crystal, symmetry, method, remark, magnetic moment per formula unit [μB]
Na2AgCuF6, P21/c, DFT (r2SCAN), -, 0.00
NaTmSe2, R-3m, hybrid DFT (HSE06), another spin order may be lower, 2.00
LaNiGe, P4/nmm, DFT (r2SCAN), -, 0.00
Sr2ZrRuO6, P4/mmm, DFT (LDA), another spin order may be lower, 1.33
FeCo3P4, "Pmc21, #26", DFT (PBE), -, 0.00
GeAsTe, "R-3m, #166", vdW-DF3-opt2, -, 0.00
Cr2SbBr2I, "Pmm2, #25", HSE03, another spin order may be lower, 6.40
CuCd2I5, "Cmcm, #63", r2SCAN+rVV10, -, 0.00
MnFeS2O8, C2/m, DFT (PBE), another spin order may be lower, 9.0
CaMgS2, "R-3m, #166", DFT (r2SCAN), -, 0.00
Cs3Ni2Cl7, Cmmm, r2SCAN+U, -, 0.00
Ti3Cr2Si3, "C2/m, #12", DFT (r2SCAN), -, 0.00
Zr6CO2, P-31m, r2SCAN+rVV10, -, 0.00
ErIrGe3, "I4mm, #107", DFT (r2SCAN), other calculations of this phase find no net moment, 2.53
V2SiO5, "P-1, #2", r2SCANh, the magnetic order is undecided, 0.00
Mo3VS3Se5, P3m1, GAM, another spin order may be lower, 0.88